Calculations on NbO<sub>2</sub> (P2<sub>1</sub>/c, #14) with r2SCAN yield a vibrational entropy S<sub>vib</sub> at T = 50 K of 2.1 J/(mol K), a vibrational entropy S<sub>vib</sub> at T = 100 K of 10.5 J/(mol K), a vibrational entropy S<sub>vib</sub> at T = 200 K of 33.3 J/(mol K), a vibrational entropy S<sub>vib</sub> at T = 298 K of 53.4 J/(mol K), a vibrational entropy S<sub>vib</sub> at T = 600 K of 98.4 J/(mol K) and a vibrational entropy S<sub>vib</sub> at T = 1000 K of 134.7 J/(mol K). Measurements on NbO2 (I41/a) find a standard entropy of 54.5 J/(mol K) (298 K).
Calculations on Nb<sub>2</sub>Mn<sub>21</sub>B<sub>6</sub> (Fm-3m, #225) with r2SCAN yield an energy above the hull (EAH) of 91 meV/atom, a cohesive energy E<sub>c</sub> of 4.22 eV atom⁻¹, a total DOS at the Fermi energy of 0.61 per eV per atom, a γ<sub>band</sub> of 42.0 mJ/(mol K²) and a ρ of 7.11 g/cm3.
With PBEsol+DMFT, we obtain for Ta<sub>2</sub>MnFe<sub>7</sub>Cd<sub>2</sub> (Pm, #6) an electronic specific heat coefficient C<sub>el</sub>/T of 136.7 mJ/(mol K²).
Calculations on FeRuP (Pnma, #62) with r2SCAN yield an energy above the hull (EAH) of 33 meV/atom, a cohesive energy E<sub>c</sub> of 5.18 eV atom⁻¹, a total DOS at the Fermi energy of 0.51 per eV per atom, a γ<sub>band</sub> of 3.63 mJ/(mol K²) and a ρ of 8.82 g/cm3.
With r2SCAN, we obtain for Y<sub>8</sub>AgIn<sub>3</sub> (P6<sub>3</sub>mc, #186) an energy above the hull (EAH) of 0.0 meV/atom, a cohesive energy E<sub>c</sub> of 4.01 eV atom⁻¹, a total DOS at the Fermi energy of 0.76 per eV per atom, a γ<sub>band</sub> of 21.5 mJ/(mol K²) and a ρ of 5.70 g/cm3.
With r2SCAN+rVV10, we obtain for Na<sub>2</sub>U<sub>2</sub>HfSe<sub>6</sub> (C2/m, #12) an energy above the hull (EAH) of 50 meV/atom, a cohesive energy E<sub>c</sub> of 4.91 eV atom⁻¹, a total DOS at the Fermi energy of 0.08 per eV per atom, a γ<sub>band</sub> of 2.0 mJ/(mol K²), a ρ of 6.55 g/cm3 and an energy of formation including the spin-orbit interaction of -1.516 eV atom⁻¹.
Calculations on IrNi<sub>3</sub>Se<sub>8</sub> (P-3m1, #164) with PBEsol+DMFT yield an electronic specific heat coefficient C<sub>el</sub>/T of 10.46 mJ/(mol K²).
With r2SCAN, we obtain for Yb2Cr2C3 (C2/m) an energy above the hull (EAH) of 0.0 meV/atom, a cohesive energy E<sub>c</sub> of 5.09 eV atom⁻¹, a total DOS at the Fermi energy of 0.51 per eV per atom, a γ<sub>band</sub> of 8.47 mJ/(mol K²), a ρ of 8.65 g/cm3 and an energy of formation including the spin-orbit interaction of -0.271 eV atom⁻¹.